formula, space group, method, computed energy band gap of an isolated layer [eV]
C7H4CoO2S, C2/c, HSE06 hybrid DFT, 3.18